Simulation summary

Crystal & Space group & Method & Result \\
\hline
Bi$_{3}$YO$_{6}$ & C2 & DFT-r2SCAN & total magnetic moment per formula unit 0.00 μB \\
AgLiGe$_{2}$Cl$_{6}$ & R3 & DFT-r2SCAN & magnetic moment 0.00 μB/formula unit \\